Calculated properties

Within r2SCAN with HSE06 band edges, a native Mg interstitial ($\mathrm{Mg_{i}}$) in barium magnesium tetrafluoride [#36] (remark: further charges may be stable) is found to have a zero phonon line (hole capture at charge +1) of 7.95 eV, a relaxation energy (hole capture at charge +1) of 2.43 eV, a mean phonon energy (hole capture at charge +1) of 37 meV, a lower bound on the Huang Rhys factor (hole capture at charge +1) of 65.2, a classical barrier to nonradiative capture (hole capture at charge +1) of 3.14 eV and an emission peak if radiative (hole capture at charge +1) of 5.52 eV.

ScCuAl2 [Cmcm] was studied in r2SCAN, where its resistivity times mean free path along worst axis equals 25.9 ×10⁻¹⁶ Ω m².

the InAlSb (In content 37.5%)/MgSeTe (Te content 87.5%) heterojunction on a (110) In$_{0.375}$Al$_{0.625}$Sb substrate was studied in HSE06 with spin–orbit coupling, where its hole barrier from the first layer into the second equals 1.383 eV, its theoretical first layer's gap equals 1.226 eV and its theoretical second layer's gap equals 2.869 eV.

beta-plumbic oxide [#136] was studied in r2SCAN with spin–orbit coupling (remark: The undoped crystal's own electrons and holes change the coefficient by 10 μV/K or more up to 10²⁰ per cm³ at 300 K, up to 10²¹ at 600 K and up to 10²¹ at 900 K, and the second set's often at heavier doping and lower temperature too. Those values, of which some even have their sign reversed, hang on the overlap, and on giving electrons and holes the same relaxation time. r2SCAN can close a real gap. HSE06 gives these bands a gap of 0.07 eV), where its undoped Seebeck coefficient (a, 300 K) equals -26 μV/K, its undoped Seebeck coefficient (a, 600 K) equals -14 μV/K, its undoped Seebeck coefficient (a, 900 K) equals -10 μV/K, its undoped Seebeck coefficient (c, 300 K) equals -23 μV/K, its undoped Seebeck coefficient (c, 600 K) equals -35 μV/K and its undoped Seebeck coefficient (c, 900 K) equals -36 μV/K.

Te$_{4}$ThTl$_{4}$ [#12] was studied in r2SCAN+rVV10, where its electron effective mass equals 0.70 electron masses.

Within r2SCAN+U, Sr12Mn6O23 [P-1] is found to have a hole mass (at 2° from [1−11]) of 2.5 m_e and a hole mass (at 12° from [11−1]) of 28 m_e.

Within r2SCAN, Nb$_{3}$S$_{6}$Ti [#182] is found to have a site moments (Ti) of 0.78 μB.

Within PBEsol, AlCuPt$_{3}$Ti [#38] (on the lattice of TiCuAg3Al) is found to have a density of states within about 0.2 eV of the Fermi level of 0.595 states/eV per atom.

InAl3N3As [Pm] was studied in AM05, where its density of states within about 0.2 eV of the Fermi level equals 0.067 states/eV per atom.

SrO3 [P-421m] was studied in PBEsol, where its electron effective mass equals 1.07 electron masses.

FeB-type YPt [Pnma] was studied in r2SCAN, where its states at the Fermi level per eV per atom of its element (Y 4d) equals 0.71 and its states at the Fermi level per eV per atom of its element (Pt 5d) equals 0.11.

Within r2SCAN+rVV10, Ba$_{5}$OS$_{4}$ [#79] is found to have a vibrational free energy (50 K) of 25 meV/atom, a vibrational free energy (100 K) of 19 meV/atom, a vibrational free energy (200 K) of -5 meV/atom, a vibrational free energy (298 K) of -41 meV/atom, a vibrational free energy (600 K) of -193 meV/atom and a vibrational free energy (1000 K) of -455 meV/atom.